Computed values

[PBEsol+DMFT] Sr3RuO6 (C2/m), -1.5% uniaxial strain along [100]: highest long-lived on-site d-electron moment in the paramagnetic (PM) phase = 1.460 Bohr magnetons, maximum equal-time d-shell moment = 2.113 Bohr magnetons
[PBEsol+DMFT] Rh6Ca2B(111) surface (Fm-3m, no. 225), d_slab = 4.7 Å: highest long-lived on-site d-electron moment in the paramagnetic (PM) phase = 0.164 Bohr magnetons, maximum equal-time d-shell moment = 1.208 Bohr magnetons, mass enhancement factor = 1.222
[PBEsol+DMFT] In2Nb3Ta3 (I4mm, no. 107): highest long-lived on-site d-electron moment in the paramagnetic (PM) phase = 0.098 Bohr magnetons, maximum equal-time d-shell moment = 1.755 Bohr magnetons, mass enhancement factor = 1.065
[PBEsol+DMFT] PdTa4 (I4/m, no. 87): highest long-lived on-site d-electron moment in the paramagnetic (PM) phase = 0.035 Bohr magnetons, maximum equal-time d-shell moment = 0.861 Bohr magnetons, mass enhancement factor = 1.006
[PBEsol+DMFT] Pt2Fe3 (I4/mmm, no. 139): highest long-lived on-site d-electron moment in the paramagnetic (PM) phase = 2.253 Bohr magnetons, maximum equal-time d-shell moment = 2.608 Bohr magnetons
[PBEsol+DMFT] Co6TiZr2Sc3 (Cmmm, no. 65), (001) biaxial strain, ε = -1.2%: highest long-lived on-site d-electron moment in the paramagnetic (PM) phase = 0.385 Bohr magnetons, maximum equal-time d-shell moment = 1.607 Bohr magnetons, mass enhancement factor = 1.634
[PBEsol+DMFT] Ta3TiN2 (P3m1): highest long-lived on-site d-electron moment in the paramagnetic (PM) phase = 0.043 Bohr magnetons, maximum equal-time d-shell moment = 1.488 Bohr magnetons, mass enhancement factor = 1.040
[PBEsol+DMFT] niobium trialuminide (R-3m, no. 166): highest long-lived on-site d-electron moment in the paramagnetic (PM) phase = 0.097 Bohr magnetons, maximum equal-time d-shell moment = 1.704 Bohr magnetons, mass enhancement factor = 1.073
[PBEsol+DMFT] CuSr2F8 (C2/m, no. 12), using the Ca2CuF8 cell parameters: highest long-lived on-site d-electron moment in the paramagnetic (PM) phase = 0.854 Bohr magnetons, maximum equal-time d-shell moment = 1.272 Bohr magnetons, mass enhancement factor = 2.918
[PBEsol+DMFT] CrCu2Br6 (R3, no. 146): highest long-lived on-site d-electron moment in the paramagnetic (PM) phase = 3.278 Bohr magnetons, maximum equal-time d-shell moment = 3.479 Bohr magnetons
[PBEsol+DMFT] ZrCoZn (Cmcm), +0.8% uniaxial strain along [001]: highest long-lived on-site d-electron moment in the paramagnetic (PM) phase = 0.110 Bohr magnetons, maximum equal-time d-shell moment = 1.410 Bohr magnetons, mass enhancement factor = 1.172
[PBEsol+DMFT] Li3ZnSc8Ni4 (I4/mmm): highest long-lived on-site d-electron moment in the paramagnetic (PM) phase = 0.057 Bohr magnetons, maximum equal-time d-shell moment = 1.026 Bohr magnetons, mass enhancement factor = 1.067
[PBEsol+DMFT] Fe2BC3 (Fmm2, no. 42): highest long-lived on-site d-electron moment in the paramagnetic (PM) phase = 1.378 Bohr magnetons, maximum equal-time d-shell moment = 2.147 Bohr magnetons, mass enhancement factor = 2.614
[PBEsol+DMFT] Ni4Pt2PdFe (P-4m2, no. 115): highest long-lived on-site d-electron moment in the paramagnetic (PM) phase = 2.624 Bohr magnetons, maximum equal-time d-shell moment = 2.837 Bohr magnetons
[PBEsol+DMFT] Pt8CuCo (Cmmm, no. 65): highest long-lived on-site d-electron moment in the paramagnetic (PM) phase = 1.837 Bohr magnetons, maximum equal-time d-shell moment = 2.023 Bohr magnetons
[PBEsol+DMFT] Na2SiMoN4 (I-4), on the lattice of Na2GeMoN4: highest long-lived on-site d-electron moment in the paramagnetic (PM) phase = 0.052 Bohr magnetons, maximum equal-time d-shell moment = 1.653 Bohr magnetons